DFT results

* CdHg3S2TeSe in Imm2, Imm2 order with 100% unlike pairs: r²SCAN relative energy vs. Amm2 ordering -9.698 meV per atom